First-principles data

Hf in P63/mmc
functional: r2SCAN meta-GGA
superconducting energy gap: 0.65 meV
relative variation of the superconducting energy gap Δ: 30 %
London length λL: 60 nm
coherence length in the superconducting state: 74 nm
electronic specific heat coefficient γ including electron-phonon enhancement: 4.3 mJ/(K² mol of formula units)
density of states at the Fermi level for both spins: 1.01 per eV per atom
experimental value: Hf (hex, P63/mmc): Sommerfeld coefficient = 2.16 mJ/(mol K²)

Ca-Pd-Al compound Ca3Pd3Al8 in C2/m
functional: r2SCAN meta-GGA
energy above the ground-state hull: 67 meV atom⁻¹
cohesive energy per atom: 3.97 eV per atom
density of states at the Fermi energy: 0.25 per eV per atom
bare linear specific-heat coefficient γb: 8.4 mJ/(mol K²)
density: 4.14 g/cm^3

NbCrN (niobium chromium nitride) in P4/nmm, uniaxial strain ε = +1% along [001]
functional: PBEsol+DMFT
electronic heat capacity coefficient: 2.889 mJ/(mol K²)

Mg-Ti-Au compound Mg2TiAu3 in P4/mmm, (110) facet, 6.7 Å thick
functional: PBEsol+DMFT
electronic heat capacity coefficient: 18.306 mJ/(mol K²)

K3SbO3 in P2_13
functional: r2SCAN meta-GGA
isochoric heat capacity CV at T = 50 K: 51.8 J/(mol K)
isochoric heat capacity CV at T = 100 K: 100.8 J/(mol K)
isochoric heat capacity CV at T = 200 K: 137.9 J/(mol K)
isochoric heat capacity CV at T = 298 K: 153.3 J/(mol K)
isochoric heat capacity CV at T = 600 K: 168.0 J/(mol K)
isochoric heat capacity CV at T = 1000 K: 172.2 J/(mol K)

Ti6SnSb2 (titanium tin antimonide), (10-10) film, ≈12-Å-thick layer with the outermost Ti substituted by Zr, indices in the ordered crystal's lattice basis
functional: PBEsol+DMFT
electronic heat capacity coefficient: 39.231 mJ/(mol K²)

SnNbMoS6 (tin niobium molybdenum sulfide) in P3m1
functional: PBEsol+DMFT
electronic heat capacity coefficient: 10.395 mJ/(mol K²)

ε-Ti2N
functional: r2SCAN meta-GGA
energy above the ground-state hull: 0.0 meV atom⁻¹
cohesive energy per atom: 6.18 eV per atom
density of states at the Fermi energy: 0.45 per eV per atom
bare linear specific-heat coefficient γb: 3.21 mJ/(mol K²)
density: 4.95 g/cm^3
experimental value: density = 4.91 g/cm³ (X-ray density)

Ta-Ru-In compound TaRu2In in P4/mmm
functional: PBEsol+DMFT
electronic heat capacity coefficient: 3.256 mJ/(mol K²)

rocksalt CsBr in Fm-3m
functional: PET-OMAD-S (machine-learned potential)
isotropically averaged linear thermal expansion coefficient (TEC) at 300 K: 38.90 ppm/°C
macroscopic Grüneisen parameter at 300 K: 1.581
Cp at 300 K: 52.28 J/(mol K)
S_298.15: 117.84 J/(mol K)
experimental value: CsBr (Pm-3m): Grüneisen parameter = 1.93 (expansion), heat capacity = 51.8 J/(mol K) (298 K), standard entropy = 113.05 J/(mol K) (298 K); CsBr (cubic, Pm-3m): linear thermal expansion coefficient = 48 10⁻⁶/K (single crystal)

MoFeNiIr in I-4m2
functional: r2SCAN meta-GGA
energy above the ground-state hull: 87 meV atom⁻¹
cohesive energy per atom: 5.65 eV per atom
density of states at the Fermi energy: 0.56 per eV per atom
bare linear specific-heat coefficient γb: 5.28 mJ/(mol K²)
density: 12.84 g/cm^3
DFT+SOC formation energy: -0.136 eV per atom

GeSb4S7 in P2_1/m
functional: r²SCAN+rVV10
vib. entropy (50 K): 65 J/(mol K)
vib. entropy (100 K): 162 J/(mol K)
vib. entropy (200 K): 319 J/(mol K)
vib. entropy (298 K): 426 J/(mol K)
vib. entropy (600 K): 628 J/(mol K)
vib. entropy (1000 K): 779 J/(mol K)

Ti4TaN4 (titanium tantalum nitride) in I4/m
functional: r2SCAN meta-GGA
energy above the ground-state hull: 40 meV atom⁻¹
cohesive energy per atom: 6.79 eV per atom
density of states at the Fermi energy: 0.40 per eV per atom
bare linear specific-heat coefficient γb: 8.37 mJ/(mol K²)
density: 7.44 g/cm^3
DFT+SOC formation energy: -1.696 eV per atom

Ba2LaTi2O7 (barium lanthanum titanium oxide) in I4/mmm
functional: r²SCAN+U
energy above the ground-state hull: 8 meV atom⁻¹
density of states at the Fermi energy: 0.09 per eV per atom
bare linear specific-heat coefficient γb: 2.5 mJ/(mol K²)
density: 6.12 g/cm^3

Co-Au compound CoAu5 in Cmmm, with the lattice vectors of CoPt5
functional: PBEsol+DMFT
electronic heat capacity coefficient: 104.52 mJ/(mol K²)

Ni-Pd-Pt compound Ni2Pd3Pt3 in Pmmm
functional: r2SCAN meta-GGA
energy above the ground-state hull: 53 meV atom⁻¹
cohesive energy per atom: 4.87 eV per atom
density of states at the Fermi energy: 1.13 per eV per atom
bare linear specific-heat coefficient γb: 21.36 mJ/(mol K²)
density: 14.93 g/cm^3
DFT+SOC formation energy: -0.039 eV per atom

Ba3Sr2Mg2 in R-3m
functional: r2SCAN meta-GGA
energy above the ground-state hull: 70 meV atom⁻¹
cohesive energy per atom: 1.86 eV per atom
density of states at the Fermi energy: 1.08 per eV per atom
bare linear specific-heat coefficient γb: 17.78 mJ/(mol K²)
density: 3.18 g/cm^3

Y2FeCo3Si4 (yttrium iron cobalt silicide) in P-4m2
functional: r2SCAN meta-GGA
energy above the ground-state hull: 10 meV atom⁻¹
cohesive energy per atom: 5.28 eV per atom
density of states at the Fermi energy: 0.44 per eV per atom
bare linear specific-heat coefficient γb: 10.3 mJ/(mol K²)
density: 5.98 g/cm^3

FeCoB2 (iron cobalt boride) in Imm2
functional: PBEsol+DMFT
electronic heat capacity coefficient: 7.228 mJ/(mol K²)

Mo2WGe2 (molybdenum tungsten germanide) in P4/mbm, with the lattice vectors of Ti2WGe2
functional: PBEsol+DMFT
electronic heat capacity coefficient: 11.770 mJ/(mol K²)

C40 TaGe2 in P6_422
functional: r2SCAN meta-GGA
energy above the ground-state hull: 26 meV atom⁻¹
cohesive energy per atom: 5.44 eV per atom
density of states at the Fermi energy: 0.39 per eV per atom
bare linear specific-heat coefficient γb: 2.76 mJ/(mol K²)
density: 11.26 g/cm^3
DFT+SOC formation energy: -0.196 eV per atom
experimental value: density = 11.28 g/cm³ (CrSi2 type, pycnometric)

La8RuIr5 in I-4
functional: r2SCAN meta-GGA
energy above the ground-state hull: 24 meV atom⁻¹
cohesive energy per atom: 5.90 eV per atom
density of states at the Fermi energy: 0.60 per eV per atom
bare linear specific-heat coefficient γb: 19.9 mJ/(mol K²)
density: 9.99 g/cm^3
DFT+SOC formation energy: -0.619 eV per atom

Ti-Ru-Ir compound Ti3Ru2Ir in I4/mmm, +1.2% isotropic strain within the (001) plane
functional: PBEsol+DMFT
electronic heat capacity coefficient: 12.066 mJ/(mol K²)

Rb4KCd3F12 (rubidium potassium cadmium fluoride) in Im-3m
functional: r2SCAN meta-GGA
energy above the ground-state hull: 16 meV atom⁻¹
cohesive energy per atom: 3.50 eV per atom
density of states at the Fermi energy: 0.29 per eV per atom
bare linear specific-heat coefficient γb: 13.6 mJ/(mol K²)
density: 4.35 g/cm^3

HfNbO4 (hafnium niobium oxide) in I4_1md
functional: r2SCAN meta-GGA
isochoric heat capacity CV at T = 50 K: 19.8 J/(mol K)
isochoric heat capacity CV at T = 100 K: 51.6 J/(mol K)
isochoric heat capacity CV at T = 200 K: 96.0 J/(mol K)
isochoric heat capacity CV at T = 298 K: 118.2 J/(mol K)
isochoric heat capacity CV at T = 600 K: 139.8 J/(mol K)
isochoric heat capacity CV at T = 1000 K: 145.8 J/(mol K)

Sr3NF3 in Pm-3m
functional: PET-OMAD-S (machine-learned potential)
minimum optical phonon frequency ω_min at the Γ point (imaginary modes negative): 91.41 cm⁻¹
isotropically averaged linear thermal expansion coefficient (TEC) at 300 K: 17.00 ppm/°C
macroscopic Grüneisen parameter at 300 K: 1.671
Cp at 300 K: 164.22 J/(mol K)
S_298.15: 215.18 J/(mol K)

Tm-Co-In compound TmCoIn5 in P4/mmm
functional: PBEsol+DMFT at 600 K with a fixed double counting
remark: 4f levels left out
smaller of the magnetic-ion shares of the valence and conduction band edge states in DMFT, taken as 0 when no gap exists or a wide band sets it: 0.00 %
electronic heat capacity coefficient by DMFT: 6.79 mJ/(mol K²)

Zn3In2Se6 (zinc indium selenide) in R3
functional: r²SCAN+rVV10
vib. entropy (50 K): 64 J/(mol K)
vib. entropy (100 K): 165 J/(mol K)
vib. entropy (200 K): 319 J/(mol K)
vib. entropy (298 K): 420 J/(mol K)
vib. entropy (600 K): 607 J/(mol K)
vib. entropy (1000 K): 747 J/(mol K)

SiSe in Cmc2_1
functional: r²SCAN+rVV10, harmonic
first phonon band gap edge ratio from r2SCAN (upper/lower, 1 when there is no gap): 1.05
vibrational zero-point energy at the r²SCAN level: 45.6 meV atom⁻¹
r2SCAN vibrational entropy at 298 K: 60.2 J/(mol K)

LaPt2B (lanthanum platinum boride) in P6_222
functional: r2SCAN meta-GGA
energy above the ground-state hull: 0.0 meV atom⁻¹
cohesive energy per atom: 6.38 eV per atom
density of states at the Fermi energy: 0.26 per eV per atom
bare linear specific-heat coefficient γb: 2.48 mJ/(mol K²)
density: 12.62 g/cm^3
DFT+SOC formation energy: -0.978 eV per atom

Ag2MnS3 (silver manganese sulfide) in Cc
functional: r2SCAN meta-GGA
isochoric heat capacity CV at T = 50 K: 57.0 J/(mol K)
isochoric heat capacity CV at T = 100 K: 95.4 J/(mol K)
isochoric heat capacity CV at T = 200 K: 129.0 J/(mol K)
isochoric heat capacity CV at T = 298 K: 139.2 J/(mol K)
isochoric heat capacity CV at T = 600 K: 147.0 J/(mol K)
isochoric heat capacity CV at T = 1000 K: 148.8 J/(mol K)

La-Ni-In compound La3Ni2In7 in Cmmm
functional: a learned potential, harmonic, on a structure that the potential relaxed and DFT didn't
upper edge divided by lower edge of the lowest-frequency gap in the phonon spectrum computed with a machine-learning force field (1 without a gap): 1.03
MLIP zero-point energy E_ZPE: 21.1 meV atom⁻¹
vibrational entropy at 298 K from a machine-learning potential: 520 J/(mol K)